* GdCu3Mn4O12 (Im-3): r2SCAN+U convex hull distance ΔE_hull 0.0 meV atom⁻¹, DOS(EF) 0.14 per eV per atom, bare electronic specific heat coefficient γ 6.8 mJ/(mol K²), ρ_calc 6.56 g cm⁻³
* Na2RhF6 (P-31m): harmonic phonons (r2SCAN, with PBEsol+U's Born charges) ω_upper/ω_lower of the lowest phonon gap (r2SCAN, 1 if none) 1.2, zero-point energy EZP from r2SCAN phonons 50.2 meV atom⁻¹, DFT (r2SCAN) vibrational entropy at T = 298 K 225.9 J/(mol K), isochoric heat capacity at 298 K from r2SCAN harmonic lattice dynamics 190.8 J/(mol K)
* LaYGaAl (Amm2): DFT-r2SCAN convex hull distance ΔE_hull 41 meV atom⁻¹, energy of cohesion 4.20 eV atom⁻¹, DOS(EF) 0.64 per eV per atom, bare electronic specific heat coefficient γ 6.00 mJ/(mol K²), ρ_calc 5.00 g cm⁻³
* LaRuFeP2 (I-4m2), (100) slab, film thickness 3.9 Å: PBEsol+DMFT Sommerfeld coefficient 49.055 mJ/(mol K²)
* MgZn2S3 (Cmc21): r2SCAN, harmonic ω_upper/ω_lower of the lowest phonon gap (r2SCAN, 1 if none) 1.15, zero-point energy EZP from r2SCAN phonons 41.7 meV atom⁻¹, DFT (r2SCAN) vibrational entropy at T = 298 K 168.0 J/(mol K)
* NiPtS4 (P2/m): r2SCAN+rVV10 constant-volume heat capacity (Cv, 50 K) 19.8 J/(mol K), constant-volume heat capacity (Cv, 100 K) 58.8 J/(mol K), constant-volume heat capacity (Cv, 200 K) 111.6 J/(mol K), constant-volume heat capacity (Cv, 298 K) 130.2 J/(mol K), constant-volume heat capacity (Cv, 600 K) 144.6 J/(mol K), constant-volume heat capacity (Cv, 1000 K) 147.6 J/(mol K)
* Sc5ZnSn3 (P63/mcm): DFT-r2SCAN convex hull distance ΔE_hull 1 meV atom⁻¹, energy of cohesion 4.18 eV atom⁻¹, DOS(EF) 0.72 per eV per atom, bare electronic specific heat coefficient γ 15.21 mJ/(mol K²), ρ_calc 5.45 g cm⁻³, E_form (SOC) -0.690 eV atom⁻¹
* Sc2Fe12P7 (Pm): DFT-r2SCAN energy of cohesion 4.73 eV atom⁻¹, DOS(EF) 0.47 per eV per atom, bare electronic specific heat coefficient γ 23.3 mJ/(mol K²), ρ_calc 6.31 g cm⁻³
* MgTe (Fm-3m): r2SCAN+rVV10 entropy of lattice vibrations at 50 K 10.8 J/(mol K), entropy of lattice vibrations at 100 K 30.8 J/(mol K), entropy of lattice vibrations at 200 K 59.8 J/(mol K), entropy of lattice vibrations at 298 K 78.6 J/(mol K), entropy of lattice vibrations at 600 K 112.8 J/(mol K), entropy of lattice vibrations at 1000 K 138.0 J/(mol K) [measured: MgTe (phase not stated): standard entropy = 74.48 J/(mol K) (298.15 K)]
* Zn3BeS4 (I-42m): r2SCAN, quasi-harmonic to first order, at constant pressure, with the electrons' part, if any heat capacity at constant pressure at 300 K (r2SCAN) 173.6 J/(mol K)
* Mg5Al7O16 (P2/m): DFT-r2SCAN entropy of lattice vibrations at 50 K 6 J/(mol K), entropy of lattice vibrations at 100 K 42 J/(mol K), entropy of lattice vibrations at 200 K 188 J/(mol K), entropy of lattice vibrations at 298 K 350 J/(mol K), entropy of lattice vibrations at 600 K 748 J/(mol K), entropy of lattice vibrations at 1000 K 1081 J/(mol K)
* glassy Hf33.8Lu3.6Sr2.4O30.1N30.1: r2SCAN+rVV10 (remark: a learned potential made the glass) vibrational entropy S_vib at 300 K 2.60 k_B per atom, zero-point vibrational energy (ZPVE) 65.5 meV atom⁻¹